First-principles data

crystal, space group, case, functional, remark, result, measured
CsMgMoF6, "Imma, #74", -, r²SCAN+U, -, magnetisation 0.24 T, -
La4Al, "I4/m, #87", -, r²SCAN, -, bulk modulus 36 GPa, -
MgCdGe2As4, "I-4, #82", -, TM, doubtful: it includes the strain energy of another functional's geometry, energy of formation -0.14 eV/atom, -
WAlO4, "C2/m, #12", "ε_biax = +2% in the (001) plane, all other strains zero", GGA-PBEsol, -, lowest optical phonon at the zone centre (negative if imaginary) 147.2 cm⁻¹, -
Ta(110) deposited on MgO(110), -, -, r²SCAN+rVV10 with HSE06 band edges, -, electron barrier 2.39 eV, -
CsAcOSe, "R3m, #160", -, GGA-PBEsol, -, mean electron mass 0.35 m_e, -
Cs15O4Te3, P63/mmc, -, r²SCAN+rVV10, -, volume 46.7 Å³/atom, -
KYP2Se6, P212121, -, r²SCAN+rVV10 shifted to the HSE06 gap, -, refractive index at 589 nm (along a) 2.74; refractive index at 589 nm (along b) 2.68; refractive index at 589 nm (along c) 2.75, -
ZnMnAs2O7, "P21/c, #14", -, r²SCAN+U, -, gap slope with pressure 7.0 meV/GPa; calculated gap slope with log volume -0.81 eV; calculated least direct gap slope with log volume -0.84 eV; log moment slope with log volume 0.03; hydrostatic bulk modulus 114 GPa, -
RbNdMo2O8, Pbcn, "Nd on Rb's site, in the growth that favours it most", r²SCAN with HSE06 band edges, -, formation energy with Fermi level at valence band top (charge +2) -6.22 eV; formation energy with Fermi level at valence band top (charge +1) -1.94 eV, -
Sr2FeAmO6, "Fm-3m, #225", -, r²SCAN+U, -, site moments (Fe) 3.86 μB; site moments (Am) 4.12 μB, -
YScS3, Pnma, at 600 K, r²SCAN, -, median free path (heat carriers) 3.5 nm; median speed (heat carriers) 2.3 km/s; median lifetime (heat carriers) 1.7 ps, -
YSnS, "P4/nmm, #129", -, r²SCAN, -, states at Fermi level with spin-orbit coupling 0.36 per eV per atom, -
zinc-blende ZnO, -, -, r²SCAN, -, powder d 17.6 pm/V; largest d with pump and harmonic polarised alike 24.0 pm/V; refractive index 2.123; Miller ratio 0.408 pm/V, "ZnO (zincite, P63mc): refractive index = 2.013 (at 589 nm)"
MgAl2S4, "R-3m, #166", self-trapped hole, r²SCAN+rVV10, -, trapping energy 0.14 eV, -
NiCu5, "C2/m, #12", -, r²SCAN, -, field gradient Vzz (Ni) 0.28 ×10²¹ V/m²; field gradient's asymmetry (Ni) 0.70; quadrupole coupling size (Ni) 1.10 MHz; highest NQR line (Ni) 0.594 MHz, -
ZrTi4Pd5, "P4/mmm, #123", -, r²SCAN, -, mean Bader basin volume (Zr) 14.9 Å³; mean Bader basin volume (Ti) 10.8 Å³; mean Bader basin volume (Pd) 20.3 Å³, -
ZrScTi2V2Ru2, "P-4m2, #115", -, PBEsol+DMFT, -, largest lasting moment of a d shell in the paramagnet 2.602 μB; largest instantaneous moment of a d shell 2.958 μB, -
YVO4(110) covered by AuI(001), -, -, r²SCAN+rVV10, -, work of separation 0.183 J/m²; shortest distance across 3.04 Å; interface dipole -0.0572 eV, -
Ni12Sn3Si, "P4/mmm, #123", -, r²SCAN, -, log moment slope with log volume 2.28; hydrostatic bulk modulus 196 GPa, -
Zn4P6N12Te(211) surface, "I-43m, #217", "terminated by half a layer of N over N, from the bulk band edges", r²SCAN, -, surface ionization energy 6.85 eV, -
SrCu3O3, "P6122, #178", -, r²SCAN, -, density 5.31 g/cm³; energy above competing phases 29 meV/atom; cohesive energy 4.44 eV/atom; states at Fermi level 0.19 per eV per atom, -
Li4Ti3S8, "R-3m, #166", -, r²SCAN, -, energy above hull 36 meV/atom; cohesive energy 4.44 eV/atom; density 2.60 g/cm³, -
SrIn2O4(100) on top of Li2O(111), -, -, r²SCAN+rVV10 with HSE06 band edges, -, valence offset (film less substrate) -0.741 eV; conduction offset (film less substrate) -3.92 eV, -
1T-PtTe2, -, temp. 300 K, r²SCAN+rVV10, -, frequency below which heat is carried (50%) 61 cm-1; frequency below which heat is carried (90%) 101 cm-1, -
ZrNBr, "P4/nmm, #129", using the ThNBr cell parameters, GGA-PBEsol, -, calculated band gap 0.78 eV, -
Pr3OsO7, "Cmcm, #63", -, r²SCAN, -, Neel temperature without 4f moments 50 K; mean field temperature without 4f moments 211 K; Curie Weiss temperature without 4f moments -195 K, -
Y2MnO4(AsO4), "I-4m2, #119", temp. 300 K, r²SCAN+U, -, median free path (heat carriers) 34 nm; median speed (heat carriers) 3.5 km/s; median lifetime (heat carriers) 9.4 ps, -
Ga4P2AsSb, "Pm, #6", -, HSE, -, calculated widest gap near the Fermi level 0.680 eV; calculated gap between filled and empty levels 0.680 eV, -
Cs3VF6, "P21/c, #14", -, r²SCAN+U shifted to the HSE06 gap, -, refractive index at long wavelengths 1.51; electronic permittivity 2.27; refractive index at 589 nm 1.51; birefringence at long wavelengths 0.001; birefringence at 589 nm 0.001; Abbe number 79, -
Cd4SSe2Te, "P-4m2, #115", "uniaxial [001] strain of +1%, laterally clamped", r²SCAN, -, "hole mass (harmonic mean over directions) 0.252 m_e; energy relative to the unstrained cell 0.313 meV/atom; uniaxial stress, positive in tension 0.596 GPa", -
Fd-3m Lu2Ti2O7(110) on F-43m InP(110), -, -, r²SCAN+rVV10 with HSE06 band edges, -, valence offset (film less substrate) -2.33 eV; conduction offset (film less substrate) 0.564 eV, -